With rev-vdW-DF2, we obtain for SnSi23Se48 (space group C2) a cell volume (Z = 2) of 4029 Å³. Calculations on Li3AsO4 (space group I-42m) with GGA-PBE yield a unit-cell volume of 172.6 Å³, a number of atoms in the cell of 16 and a volume per atom of 10.79 Å³. Calculations on CaAl2S3 (space group C2/m) with r2SCAN meta-GGA yield a unit cell volume (24 atoms) of 589.4 Å³. Calculations on MgZr2Sc (space group I-4m2) with DFT-LDA yield a conventional cell volume of 167.9 Å³ and a number of formula units Z of 2. Calculations on SiGe4C (space group P3m1) with PET-OMat-S (machine-learned potential) yield a unit cell volume (Z = 1) of 115.5 Å³. Calculations on MnZnSnAgSe4 (space group C2) with GGA-PBEsol yield a unit-cell volume of 409.3 Å³ and a number of formula units Z of 2. With PET-MAD-S 1.6+D3(BJ) (machine-learned potential), we obtain for CuBS2 (space group I-42d) a conventional cell volume of 222.3 Å³ and a number of formula units Z of 4. With PBE+D3(BJ), we obtain for 3R beta-In2Se3 a conventional cell volume (hexagonal axes, 15 atoms) of 372.1 Å³. With r²SCANh, we obtain for Ti7La4Pb4O24 (space group P3) a volume of the conventional unit cell of 477.0 Å³, a number of atoms in the cell of 39 and a volume per atom of 12.23 Å³. With r2SCAN meta-GGA, we obtain for Mo3Sc2GeB2 (space group I4cm) a volume of the unit cell (Z = 4) of 453.8 Å³. With r2SCAN meta-GGA, we obtain for ZnHg2MgTe4 (space group R3m) a cell volume (hexagonal axes) of 798.7 Å³ and a number of formula units Z of 3. With PBEsol+D3, we obtain for Rb2SBr6 (space group Fm-3m) a conventional cell volume of 1040 Å³ and a number of formula units Z of 4. Calculations on Al3Mn4Si (space group P4/mmm) with GGA-PBEsol yield a cell volume V of 95.67 Å³ and a number of formula units Z of 1. With HSE06 hybrid DFT, we obtain for YInS3 (space group P21/m) a unit cell volume of 283.3 Å³ and a number of formula units Z of 2. With r²SCAN+rVV10, we obtain for BiSb2Se5 (space group C2/m) a unit cell volume (Z = 4) of 942.7 Å³ and a volume per atom of 29.46 Å³. Calculations on VNb2TaO10 (space group Pm) with GGA-PBEsol yield a unit cell volume (Z = 1) of 187.2 Å³. Calculations on Ga8FeZr2 (space group P4/mmm) with r2SCAN meta-GGA yield a cell volume V of 181.1 Å³, a number of atoms in the cell of 11 and a volume per atom of 16.46 Å³. With r2SCAN meta-GGA, we obtain for TiAgIn (space group Cmcm) a unit cell volume (Z = 4) of 224.6 Å³. With r²SCAN+U, we obtain for Mn2O3 (space group Pbca) a cell volume V (80 atoms) of 848.8 Å³. Calculations on Sn3La4 (space group R-3) with r2SCAN meta-GGA yield a cell volume V (hexagonal axes, Z = 6) of 1436 Å³. Calculations on ordered Mg0.25Cd0.75Se0.25Te0.75 (space group P3m1) with SevenNet-0 (machine-learned potential) yield a cell volume V of 274.3 Å³ and a number of atoms in the cell of 8. With SevenNet-l3i5+D3(BJ) (machine-learned potential), we obtain for ordered Si0.5Ge0.5SSe (space group P2_1) a unit-cell volume (12 atoms) of 293.5 Å³. Calculations on ErScO2Se (space group P21/m) with r2SCAN meta-GGA yield a unit-cell volume (10 atoms) of 167.8 Å³. Calculations on Si5O25P6 (space group R-3) with r²SCAN+rVV10 yield a unit cell volume (hexagonal axes) of 1281 Å³, a number of formula units Z of 3 and a volume per atom of 11.86 Å³. With r2SCAN meta-GGA, we obtain for VW2Mo (space group Immm) a cell volume (8 atoms) of 121.3 Å³ and a volume per atom of 15.16 Å³. With PET-OMat-S (machine-learned potential), we obtain for Rb2LiInF6 (space group Fm-3m) a conventional cell volume of 626.0 Å³, a number of formula units Z of 4 and a volume per atom of 15.65 Å³. Calculations on AlAuAg4Cu3 (space group Cm) with r2SCAN meta-GGA yield a unit-cell volume of 272.4 Å³ and a number of atoms in the cell of 18. Calculations on KRb2AsCl3F3 (space group Fmm2) with SevenNet-l3i5+D3(BJ) (machine-learned potential) yield a volume of the conventional unit cell (Z = 4) of 1004 Å³ and a volume per atom of 25.11 Å³. Calculations on Ru2Ho3Ge3 (space group Cmcm) with r2SCAN meta-GGA yield a volume of the unit cell (32 atoms) of 629.8 Å³. Calculations on PbTlGeTe3 (space group P2_1/m) with r²SCAN+rVV10 yield a conventional cell volume of 402.7 Å³ and a number of atoms in the cell of 12. Calculations on In3YCa2 (space group P4/mmm) with r2SCAN meta-GGA yield a volume of the unit cell of 165.8 Å³ and a number of atoms in the cell of 6. Calculations on SnGaCu6 (space group P-6m2) with PET-OMat-S (machine-learned potential) yield a unit-cell volume (8 atoms) of 108.2 Å³.